crystal & symmetry & case & theory & remark & result \\
\hline
CaNi$_{3}$(P$_{2}$O$_{7}$)$_{2}$ & #14 & for T = 300 K & r2SCAN+U & - & third- to second-order force ratio F$_{3}$/F$_{2}$ in percent at classical thermal displacements 13; percentage contribution of four-phonon processes to the scattering of heat-carrying phonons 8; off-diagonal contribution to lattice thermal conductivity in percent 16 \\
cubic Hf$_{3}$N$_{4}$ & #220 & nitrogen interstitial (N$_{\mathrm{i}}$) & r2SCAN with HSE06 band edges & - & unpaired electron number in the q = +1 state 0.00; unpaired electron number in the q = 0 state 1; unpaired electron number in the q = -1 state 0.00 \\
TiMoCu & P4/nmm & -0.75% biaxial strain in the (100) plane & AM05 & - & electronic density of states near the Fermi level (within about 0.2 eV) 0.537 states/eV per atom \\
GdMo$_{5}$O$_{8}$ & #14 & - & r2SCAN+U shifted to the HSE06 gap & - & calculated blueshift of the absorption onset from the bandgap 0.02 eV; direct absorption onset at α = 10 μm⁻¹ 1.92 eV; 589 nm absorption coefficient due to k-conserving transitions 8.5 per μm; theoretical maximum power conversion efficiency of a 0.5 μm thick solar cell from direct absorption 30.7 % \\
RbAu(SeO$_{4}$)$_{2}$ & #12 & - & r²SCAN & - & bulk-to-shear modulus ratio 1.67; longitudinal sound velocity 3.03 km s⁻¹; v$_{t}$ 1.75 km s⁻¹; mean sound speed 1.94 km s⁻¹; Debye temperature θ$_{D}$ 231 K; glass limit of κ$_{lat}$ 0.58 W m⁻¹ K⁻¹ \\
As2TeSe2 & R3m & electrons & r2SCAN+SOC & The undoped crystal's own electrons and holes change the coefficient by 10 μV/K or more up to 10¹⁸ per cm³ at 600 K and up to 10¹⁹ at 900 K, and the second set's often at heavier doping and lower temperature too. Those values hang on the gap, and on giving electrons and holes the same relaxation time. r2SCAN usually makes a gap too narrow. HSE06 gives these bands a gap of 0.69 eV & peak τ-scaled power factor σS²/τ at room temperature 17 ×10¹⁰ W/(m K² s); peak τ-scaled power factor σS²/τ at 600 K 55 ×10¹⁰ W/(m K² s); peak τ-scaled power factor σS²/τ at 900 K 100 ×10¹⁰ W/(m K² s) \\
Ba$_{4}$Pd$_{3}$ & #166 & - & r²SCAN & - & product of resistivity and electron mean free path along the least favourable axis 40.7 ×10⁻¹⁶ Ω m² \\
Zn2SeS & P-4m2 & (100) surface & band alignment in G0W0 (on r2SCAN's bands) & - & surface quasiparticle ionisation energy (IE) from G_0W_0 6.99 eV \\